Calculated properties

DFT (LDA) gives the (110) facet of tetragonal CoNiSnSi (P4mm) (9.1 Å film) a near-Fermi-level density of states (DOS, window half-width ≈ 0.2 eV) of 0.688 states/eV per atom. DFT (r2SCAN) predicts that cubic ZrFeCoAl (F-43m) has a maximum local magnetic moment of 1.94 μB, a μ_0M of 0.00 T, a modulus of the electron spin polarization P(E_F) of 0.0 % and an E(lowest non-FM order) − E(FM) of -7 meV per magnetic atom.